Calculations on the rock-salt ZnS(331) surface [#225] with GGA-PBE (remark: perhaps lowered by a distortion) yield a surface formation energy of 0.1 J m-2.
Calculations on UCr2B6 [#71] with r2SCAN meta-GGA yield a magnetic moment per atom of 0.0 μB/atom.
With GGA-PBE, we obtain for Be3SeBr4 [#24] a ρ of 3.27 g cm⁻³, a formation energy with respect to competing phases of 32 meV atom⁻¹ and an energy of cohesion of 3.37 eV per atom.
With GGA-PBEsol, we obtain for NaNCO [R3m] a calculated electronic band gap of 4.4 eV.
Calculations on KLa2PaO6 [#194] with r2SCAN meta-GGA yield an E_f of -3.5 eV per atom.
With r2SCAN meta-GGA, we obtain for NiRhIr8 [#83] a V/N of 14 A^3/atom.
With GGA-PBEsol, we obtain for PdPtSi [#189] an E_f of -0.8 eV per atom.
Calculations on TiCuSiAs [P4/nmm] with r2SCAN+rVV10 yield a V/N of 14 A^3/atom.